amorphous Ge28Sb9Te63
functional: r²SCAN+rVV10
remark: a learned potential made the glass; its conductivities tend to be high
k_min(300 K) in the Cahill-Pohl model: 0.26 W/m-K
high-temperature minimum thermal conductivity (Cahill model): 0.26 W/m-K
longitudinal speed of sound: 2.36 km s⁻¹
shear wave velocity: 1.28 km s⁻¹

SiO₁.₈₅N₀.₁ glass
functional: r²SCAN+rVV10
remark: a learned potential made the glass; the cells have voids
k_min(300 K) in the Cahill-Pohl model: 1.1 W/m-K
high-temperature minimum thermal conductivity (Cahill model): 1.3 W/m-K
longitudinal speed of sound: 6.24 km s⁻¹
shear wave velocity: 3.77 km s⁻¹

SnO₂-In₂O₃-Al₂O₃ glass (molar ratio 81.7:14.2:4.1)
functional: r²SCAN+rVV10
remark: a learned potential made the glass
k_min(300 K) in the Cahill-Pohl model: 0.95 W/m-K
high-temperature minimum thermal conductivity (Cahill model): 1.1 W/m-K
longitudinal speed of sound: 5.17 km s⁻¹
shear wave velocity: 2.64 km s⁻¹

Se₇₀Ge₂₅Ga₅ glass
functional: r²SCAN+rVV10
remark: a learned potential made the glass; its conductivities tend to be high
k_min(300 K) in the Cahill-Pohl model: 0.26 W/m-K
high-temperature minimum thermal conductivity (Cahill model): 0.26 W/m-K
longitudinal speed of sound: 2.19 km s⁻¹
shear wave velocity: 1.18 km s⁻¹

ZnO-Al₂O₃ glass (molar ratio 76.5:23.5)
functional: r²SCAN+rVV10
remark: a learned potential made the glass
k_min(300 K) in the Cahill-Pohl model: 1.1 W/m-K
high-temperature minimum thermal conductivity (Cahill model): 1.2 W/m-K
longitudinal speed of sound: 5.70 km s⁻¹
shear wave velocity: 2.89 km s⁻¹

SiO₂-HfO₂-Al₂O₃ glass (molar ratio 44.6:41.1:14.3)
functional: r²SCAN+rVV10
remark: a learned potential made the glass
k_min(300 K) in the Cahill-Pohl model: 0.94 W/m-K
high-temperature minimum thermal conductivity (Cahill model): 1.0 W/m-K
longitudinal speed of sound: 4.91 km s⁻¹
shear wave velocity: 2.75 km s⁻¹

Se₄₅Ge₃₀As₂₅ glass
functional: r²SCAN+rVV10
remark: a learned potential made the glass; its conductivities tend to be high
k_min(300 K) in the Cahill-Pohl model: 0.33 W/m-K
high-temperature minimum thermal conductivity (Cahill model): 0.34 W/m-K
longitudinal speed of sound: 2.64 km s⁻¹
shear wave velocity: 1.48 km s⁻¹

B₄₅N₄₅C₁₀ glass (1.925 g/cc)
functional: r²SCAN+rVV10
remark: a learned potential made the glass
k_min(300 K) in the Cahill-Pohl model: 1.6 W/m-K
high-temperature minimum thermal conductivity (Cahill model): 2.3 W/m-K
longitudinal speed of sound: 9.56 km s⁻¹
shear wave velocity: 5.42 km s⁻¹

Se₇₀Ge₂₅S₅ glass
functional: r²SCAN+rVV10
remark: a learned potential made the glass; its conductivities tend to be high
k_min(300 K) in the Cahill-Pohl model: 0.23 W/m-K
high-temperature minimum thermal conductivity (Cahill model): 0.23 W/m-K
longitudinal speed of sound: 2.00 km s⁻¹
shear wave velocity: 1.08 km s⁻¹

Te₇₀Ge₁₈Si₁₂ glass
functional: r²SCAN+rVV10
remark: a learned potential made the glass; its conductivities tend to be high
k_min(300 K) in the Cahill-Pohl model: 0.24 W/m-K
high-temperature minimum thermal conductivity (Cahill model): 0.25 W/m-K
longitudinal speed of sound: 2.23 km s⁻¹
shear wave velocity: 1.25 km s⁻¹

As₅₀Te₃₀Sb₁₂Sn₈ glass
functional: r²SCAN+rVV10
remark: a learned potential made the glass; its conductivities tend to be high
k_min(300 K) in the Cahill-Pohl model: 0.30 W/m-K
high-temperature minimum thermal conductivity (Cahill model): 0.30 W/m-K
longitudinal speed of sound: 2.50 km s⁻¹
shear wave velocity: 1.36 km s⁻¹

SiO₂-MgO glass (molar ratio 78:22)
functional: r²SCAN+rVV10
remark: a learned potential made the glass
k_min(300 K) in the Cahill-Pohl model: 1.0 W/m-K
high-temperature minimum thermal conductivity (Cahill model): 1.2 W/m-K
longitudinal speed of sound: 5.83 km s⁻¹
shear wave velocity: 3.34 km s⁻¹